Formula  Symmetry  Method  Result
Bi2CrSe4Cl  C2/m  r2SCAN+rVV10  volume of the unit cell 391.0 Å³; number of atoms in the cell 16
Ca₂Pd₂Bi  Fdd2, no. 43  DFT (r2SCAN)  volume of the conventional unit cell 956.4 Å³; number of formula units Z 8
In₃AlGa₂Zn₃O₁₂  Cm, no. 8  MACE-MPA-0 (machine-learned potential)  volume of the conventional unit cell (Z = 2) 504.4 Å³
LiSO3F  C2/m  r2SCAN+rVV10  volume of the conventional unit cell 291.8 Å³; number of atoms in the cell 24
RbKNa₂SeS  Imm2, no. 44  MACE-MPA-0 (machine-learned potential)  unit cell volume 701.2 Å³; number of atoms in the cell 24; volume per atom 29.22 Å³
defect chalcopyrite CdIn₂Te₄  -  vdW-DF2  volume of the unit cell 564.8 Å³; number of atoms in the cell 14
W₂NbGe₂Si₄  Fmm2, no. 42  SevenNet-0 (machine-learned potential)  unit cell volume 530.7 Å³; number of formula units Z 4
TaPbS₂  P6₃/mmc, no. 194  DFT-LDA  cell volume 166.1 Å³; number of formula units Z 2; volume per atom 20.76 Å³
CaZr(BO3)2  R-3  PBE0  cell volume (hexagonal axes, Z = 3) 341.1 Å³
Bi₂MnFeO₆  P4/mmm, no. 123  DFT (PBE)  conventional cell volume (Z = 1) 116.4 Å³; volume per atom 11.64 Å³
BaCa₃  Fm-3m, no. 225  DFT (r2SCAN)  volume of the conventional unit cell 755.3 Å³; number of formula units Z 4
Sb₂O₃  P31c, no. 159  DFT (r2SCAN)  conventional cell volume 321.1 Å³; number of atoms in the cell 20
CsLuS₂  P6₃/mmc, no. 194  AM05  volume of the unit cell (8 atoms) 217.4 Å³
Eu₂BeSi₃  Imm2, no. 44  DFT (r2SCAN)  conventional cell volume 236.9 Å³; number of atoms in the cell 12
Y₂C  P6₃/mmc, no. 194  DFT (r2SCAN)  unit cell volume 139.6 Å³; number of atoms in the cell 6; volume per atom 23.27 Å³
cubic LiI  -  DFT (r2SCAN)  cell volume (8 atoms) 219.2 Å³
CuHg₂GaTe₄  I-42m, no. 121  optPBE-vdW  unit cell volume 525.7 Å³; number of formula units Z 2
BaMg₆O(AsO₄)₄  R-3m, no. 166  DFT (r2SCAN)  unit cell volume (hexagonal axes, Z = 3) 996.2 Å³
Rb2PtCd  P-3m1  DFT (r2SCAN)  unit cell volume (4 atoms) 153.2 Å³; volume per atom 38.31 Å³
InPbBi  Cm, no. 8  PET-OMAD-S (machine-learned potential)  volume of the unit cell 358.3 Å³; number of formula units Z 4
ZrSn₅Ga₂O₂  Amm2, no. 38  hybrid DFT (HSE06)  volume of the conventional unit cell 412.8 Å³; number of atoms in the cell 20
Sr₃(PO₄)₂  Cmce, no. 64  DFT (r2SCAN)  unit cell volume 1546 Å³; number of atoms in the cell 104; volume per atom 14.87 Å³
Mg7MnAs4  P-42m  MACE-MPA-0 (machine-learned potential)  cell volume V 272.9 Å³; number of formula units Z 1; volume per atom 22.74 Å³
Ca₂PdAgP₂  P-6m2, no. 187  SCAN  volume of the unit cell (Z = 1) 121.3 Å³
Mg2STe  P3m1  DFT-LDA  unit cell volume 326.4 Å³; number of atoms in the cell 12
Zr₂PdNi₃Al₂  P3m1, no. 156  DFT (r2SCAN)  unit cell volume (8 atoms) 121.2 Å³; volume per atom 15.15 Å³
CrRh₂  C2/m, no. 12  DFT (PBEsol)  volume of the conventional unit cell 77.32 Å³; number of atoms in the cell 6
CaIrB  C2/m  DFT (r2SCAN)  unit cell volume 430.6 Å³; number of atoms in the cell 24; volume per atom 17.94 Å³
Sc₂Ag₂Sn  P4/mbm, no. 127  DFT (r2SCAN)  volume of the unit cell (Z = 2) 206.4 Å³
SrFe2SiP  I4mm  DFT (r2SCAN)  unit cell volume 164.5 Å³; number of atoms in the cell 10; volume per atom 16.45 Å³
Sn3Si  P-4m2  DFT (PBEsol)  conventional cell volume 122.9 Å³; number of atoms in the cell 4
Cu2SiS2Se  Imm2  DFT (PBEsol)  unit-cell volume (12 atoms) 218.2 Å³